Simulation summary

Crystal & Space group & Theory & Result \\
\hline
CrPd$_{12}$Ga$_{3}$ & P4/mmm & DFT (r2SCAN) & nearest neighbours (Pd–Ga) 2.71 Å; nearest neighbours (Pd–Pd) 2.73 Å; nearest neighbours (Cr–Pd) 2.75 Å \\
WMnPd$_{14}$ & P4/mmm & DFT (r2SCAN) & nearest neighbours (W–Pd) 2.70 Å; nearest neighbours (Pd–Pd) 2.71 Å; nearest neighbours (Mn–Pd) 2.72 Å \\
Br2 I2 Pd1 Rb2 & Pmm2 & r2SCAN+rVV10 & nearest neighbours (Pd–Br) 2.50 Å; nearest neighbours (Pd–I) 2.61 Å; nearest neighbours (Rb–Br) 3.46 Å \\
inverse perovskite Ba$_{3}$PbO & Pm$\bar{3}$m & r2SCAN+rVV10 & nearest neighbours (Ba–O) 2.73 Å; nearest neighbours (Ba–Pb) 3.86 Å \\
KCdFeCl5 & C2/c & r2SCAN+U+rVV10 & nearest neighbours (Fe–Cl) 2.31 Å; nearest neighbours (Cd–Cl) 2.51 Å; nearest neighbours (K–Cl) 3.08 Å \\
MnSbTe & P2$_{1}$/c & r2SCAN+rVV10 & nearest neighbours (Mn–Sb) 2.79 Å; nearest neighbours (Mn–Te) 2.81 Å \\
CsLaSeS & R3m & r2SCAN+rVV10 & nearest neighbours (La–S) 2.92 Å; nearest neighbours (La–Se) 3.02 Å; nearest neighbours (Cs–S) 3.56 Å \\
ScAsTe & P4/nmm & DFT (r2SCAN) & nearest neighbours (As–As) 2.77 Å; nearest neighbours (Sc–As) 2.92 Å; nearest neighbours (Sc–Te) 2.96 Å \\
YRuZn$_{4}$ & F$\bar{4}$3m & DFT (r2SCAN) & nearest neighbours (Zn–Zn) 2.50 Å; nearest neighbours (Ru–Zn) 2.97 Å; nearest neighbours (Y–Zn) 2.98 Å \\
La$_{3}$Pd$_{2}$Au$_{9}$ & Immm & DFT (r2SCAN) & nearest neighbours (Au–Au) 2.72 Å; nearest neighbours (Pd–Au) 2.84 Å; nearest neighbours (La–Pd) 3.04 Å; nearest neighbours (La–Au) 3.19 Å \\
Gd$_{5}$CuBi$_{3}$ & P6$_{3}$/mcm & r2SCAN+rVV10 & nearest neighbours (Gd–Cu) 2.89 Å; nearest neighbours (Gd–Bi) 3.18 Å; nearest neighbours (Gd–Gd) 3.23 Å \\
ordered NaTaSe$_{0.5}$S$_{1.5}$ & P3m1 & DFT (r2SCAN) & nearest neighbours (Ta–S) 2.50 Å; nearest neighbours (Ta–Se) 2.60 Å; nearest neighbours (Na–S) 2.79 Å \\
Rh$_{4}$Si$_{3}$Sb & Pm & DFT (r2SCAN) & nearest neighbours (Rh–Si) 2.37 Å; nearest neighbours (Rh–Sb) 2.55 Å \\
Na2BaSiS4 & I-42m & r2SCAN+rVV10 & nearest neighbours (Si–S) 2.14 Å; nearest neighbours (Na–S) 2.70 Å; nearest neighbours (Ba–S) 3.26 Å \\
C$_{8}$H$_{13}$F$_{2}$N$_{3}$O$_{3}$S & P2$_{1}$ & r2SCAN+rVV10 & nearest neighbours (H–O) 0.98 Å; nearest neighbours (H–N) 1.01 Å; nearest neighbours (H–F) 1.03 Å; nearest neighbours (C–H) 1.08 Å; nearest neighbours (C–O) 1.23 Å; nearest neighbours (C–N) 1.31 Å \\
Ca2Nb2O7 & P21 & DFT (r2SCAN) & nearest neighbours (Nb–O) 1.80 Å; nearest neighbours (Ca–O) 2.30 Å \\
CsLaTeCl$_{2}$ & Cmcm & r2SCAN+rVV10 & nearest neighbours (La–Cl) 2.74 Å; nearest neighbours (La–Te) 3.26 Å; nearest neighbours (Cs–Cl) 3.40 Å \\
TiSeS & R3m & r2SCAN+rVV10 & nearest neighbours (Ti–S) 2.41 Å; nearest neighbours (Ti–Se) 2.56 Å \\
SrSnSiS$_{4}$ & P2$_{1}$/m & DFT (r2SCAN) & nearest neighbours (Si–S) 2.08 Å; nearest neighbours (Sn–S) 2.82 Å; nearest neighbours (Sr–S) 2.94 Å \\
C$_{2}$H$_{6}$FeO$_{6}$ & P2$_{1}$/c & r2SCAN+U+rVV10 & nearest neighbours (H–O) 0.98 Å; nearest neighbours (H–C) 1.10 Å; nearest neighbours (C–O) 1.25 Å; nearest neighbours (Fe–O) 2.07 Å \\
Sr2BiCoO6 & I4/m & r2SCAN+U & nearest neighbours (Co–O) 1.90 Å; nearest neighbours (Bi–O) 2.08 Å; nearest neighbours (Sr–O) 2.58 Å \\
MgWPt$_{6}$ & P4/mmm & DFT (r2SCAN) & nearest neighbours (Pt–Pt) 2.74 Å; nearest neighbours (W–Pt) 2.74 Å; nearest neighbours (Mg–Pt) 2.79 Å \\
Sr$_{2}$Pt$_{3}$AgIn$_{4}$ & P$\bar{4}$m2 & DFT (r2SCAN) & nearest neighbours (Pt–In) 2.64 Å; nearest neighbours (Ag–In) 2.72 Å; nearest neighbours (Sr–Pt) 3.52 Å \\
Ti4CoGe & P4/mcc & DFT (r2SCAN) & nearest neighbours (Ti–Co) 2.52 Å; nearest neighbours (Ge–Ge) 2.56 Å \\
RbTl$_{2}$WCl$_{8}$ & P2/m & r2SCAN+U+rVV10 & nearest neighbours (W–Cl) 2.29 Å; nearest neighbours (Tl–Cl) 2.88 Å; nearest neighbours (Rb–Cl) 3.34 Å \\
MoFe$_{11}$C$_{4}$ & P1 & DFT (r2SCAN) & nearest neighbours (Fe–C) 1.98 Å; nearest neighbours (Mo–C) 2.10 Å \\
C7H11NO3S & Cc & r2SCAN+rVV10 & nearest neighbours (C–H) 1.09 Å; nearest neighbours (C–O) 1.44 Å; nearest neighbours (O–S) 1.44 Å; nearest neighbours (C–N) 1.46 Å \\
TiNiPdIn & F-43m & DFT (r2SCAN) & nearest neighbours (Ni–In) 2.71 Å; nearest neighbours (Pd–In) 2.71 Å; nearest neighbours (Ti–Ni) 2.71 Å \\
Rb2US2Cl4 & C2/m & r2SCAN+rVV10 & nearest neighbours (U–S) 2.35 Å; nearest neighbours (U–Cl) 2.60 Å; nearest neighbours (Rb–Cl) 3.52 Å \\
RaCuSi2O6 & I4/mmm & r2SCAN+U & nearest neighbours (Si–O) 1.61 Å; nearest neighbours (Cu–O) 1.94 Å; nearest neighbours (Ra–O) 2.97 Å \\
Mo2CrFe3 & R-3m & DFT (r2SCAN) & nearest neighbours (Fe–Fe) 2.38 Å; nearest neighbours (Cr–Fe) 2.40 Å; nearest neighbours (Mo–Cr) 2.79 Å \\
Y$_{8}$Ge$_{3}$Te$_{5}$ & R$\bar{3}$m & r2SCAN+rVV10 & nearest neighbours (Y–Ge) 2.88 Å; nearest neighbours (Y–Te) 3.03 Å \\